| Formula | Symmetry | Method | Remark | Result |
|---|---|---|---|---|
| CuIn2BiSe2 | I-4m2 | SOGGA | without LO-TO splitting | top zone-centre optical mode 194 cm-1 |
| Sc2BiTe | Pbcm | r2SCAN+rVV10 | - | bulk modulus K 67 GPa |